| Compound | Symmetry | Case | Functional | Remark | Result |
|---|---|---|---|---|---|
| CaAl2Si2O8 | P21 | electrons | HSE06 with spin–orbit coupling | - | Seebeck coefficient at 600 K (doping 1e+18 per cm³) -494 μV/K; Seebeck coefficient at 600 K (doping 1e+19 per cm³) -298 μV/K; Seebeck coefficient at 600 K (doping 1e+20 per cm³) -124 μV/K |
| Pd2Ga | P-1, triclinic | - | r2SCAN | - | lattice constant a 3.874 Å; lattice constant b 4.631 Å; lattice constant c 5.485 Å; density 10.63 g/cm³; mean distance to the nearest neighbour 2.569 Å; mean distance from Ga to its 12 nearest neighbours 2.798 Å |
| Sn2PtS2Se4 | P3m1, trigonal | - | rVV10 | - | lowest optical phonon at the zone centre (negative if imaginary) 22.74 cm⁻¹ |
| Mn3Co4Ge | I4/mmm, tetragonal | - | r2SCAN | - | log moment slope with log volume 0.31; hydrostatic bulk modulus 206 GPa |
| YPS4 | I4_1/acd, tetragonal | S-site vacancy, Wyckoff site 32g, x = 0.09, y = 0.11, z = 0.0, growth conditions minimizing the defect's E_form | r²SCAN with HSE06 band edges | further charges may be stable | formation energy with Fermi level in mid gap 0.89 eV |
| RbKCuCl4 | P2_1/m, monoclinic | - | HSE06 | - | sizes of the largest moments within atomic spheres (Cu) 0.67 μB |
| K5AuO2S | P4/mmm, tetragonal | - | HSE03+SOC | - | mean electron mass 0.90 electron masses |
| Sc3Ni2Au | P4/mmm, tetragonal | - | r2SCAN | - | reflectance (450 nm) 35 %; reflectance (550 nm) 32 %; reflectance (633 nm) 39 %; reflectance (650 nm) 42 % |
| Ca2PtSnO6 | P21/c | Ca vacancy | r²SCAN with HSE06 band edges | further charges may be stable | zero phonon line (electron capture at charge -1) 2.02 eV; relaxation energy (electron capture at charge -1) 0.52 eV; mean phonon energy (electron capture at charge -1) 70 meV; lower bound on the Huang Rhys factor (electron capture at charge -1) 7.4; classical barrier to nonradiative capture (electron capture at charge -1) 1.09 eV; emission peak if radiative (electron capture at charge -1) 1.50 eV |
| YbMgNiH4 | P2_13, cubic | - | r2SCAN | - | highest phonon frequency 1611 cm-1; mean phonon frequency 642 cm-1; Debye temperature of the mean phonon frequency 1231 K; widest phonon gap 600 cm-1; zero point energy 119.4 meV/atom; isochoric specific heat at 298 K 0.375 J/(g K) |
| CaCu4Si3 | P4/mmm, tetragonal | - | r2SCAN | - | volume 15 Å³ per atom |
| Cr4Al11 | P-1 | (100) surface, ending in Al over 2 Al | r2SCAN | - | work function 4.3 eV |